First-principles data

Compound & Space group & Theory & Lowest optical phonon at Γ (negative if imaginary) by r2SCAN+U [cm⁻¹] & Highest phonon at Γ without the LO shift by r2SCAN+U [cm⁻¹] & Lowest phonon among the waves that double the cell (negative if imaginary) by r2SCAN+U [cm⁻¹] & Most imaginary phonon (negative, or 0 if there is none) by r2SCAN+U [cm⁻¹] & Top of the phonon spectrum by r2SCAN+U [cm⁻¹] & Mean phonon frequency by r2SCAN+U [cm⁻¹] \\
\hline
VLi2O3 & #12 & harmonic phonons (r2SCAN+U, with PBEsol+U's Born charges) & 170 & 666 & 96 & 0 & 789 & 393 \\
K2Cu3Ge5O14 & P-1 & harmonic phonons (r2SCAN+U, with PBEsol+U's Born charges) & 68 & 898 & 31 & 0 & 927 & 372 \\